DFT results

MACE-MPA-0 (machine-learned potential) gives tetragonal Cs₂KOI [P4/mmm] a Debye temperature from elastic wave velocities of 158.6 K. GGA-PBEsol predicts that orthorhombic TiCuAl₄ [Cmmm] has a Debye temperature from elastic wave velocities of 448.1 K. r²SCAN predicts that Sr2AsBr [R-3m] has a Debye temperature from elastic wave velocities of 221.3 K. SOGGA gives tetragonal Ag₂RbPS₄ [I4̄2m] a Debye temperature from elastic wave velocities of 211.7 K. GGA-PBEsol gives monoclinic AgTaNb₂W₄ [C2/m] a Debye temperature from elastic wave velocities of 323.3 K. GGA-PBEsol gives orthorhombic SrPtO₃ [Cmcm] a Debye temperature from elastic wave velocities of 412.3 K. HSE gives SrZn2YTe4 [P2/m] a Debye temperature from elastic wave velocities of 158.0 K. EAM (force field) gives orthorhombic FeAg₆Cu₂ [Fmmm] a Debye temperature from elastic wave velocities of 265.3 K.